Calculated properties

Calculations on Os-189 Moessbauer spectrometry of OsLi2O4 in P-1, triclinic with r²SCAN yield a δ(Os) relative to the ¹⁸⁹Ir source of -1.04 mm/s.